Simulation summary

HSE06 gives Ba1 In1 Nb1 O6 Sr1 in #216 a total spin moment per formula unit of 0.00 μB. r2SCAN predicts that Cu5 Fe1 in #65 (remark: another spin order may be lower) has a total spin moment of 3.08 μB/formula unit. PBEsol predicts that rock-salt CrN in Fm-3m (remark: not the ground state) has a total spin moment of 2.33 μB/formula unit. r2SCAN0 predicts that Ca5 Hg7 O12 in #15 has a magnetic moment of 0.00 μB per formula unit.